Sc2AlGe2 [P4/mbm, tetragonal], temperature: 1600 by PET-MAD, by classical dynamics at 300 K → linear CTE at 300 K (MD, universal potential) 14.2 10⁻⁶/K
TiVB4 [P6/mmm, hexagonal], temperature: 1600 by PET-MAD, by classical dynamics at 300 K → linear CTE at 300 K (MD, universal potential) 11.4 10⁻⁶/K
SrZnBiSb [I4/mmm, tetragonal], temperature: 800 by PET-MAD, by classical dynamics at 300 K → linear CTE at 300 K (MD, universal potential) 23.3 10⁻⁶/K
Ca2Fe3O8 [C2, monoclinic], temperature: 800 by PET-OMat, by classical dynamics at 300 K → linear CTE at 300 K (MD, universal potential) 13.3 10⁻⁶/K